Computed values

PdIn (No. 166)
functional: DFT (r2SCAN)
unit cell volume (hexagonal axes): 104.7 Å³
number of formula units Z: 3
volume per atom: 17.45 Å³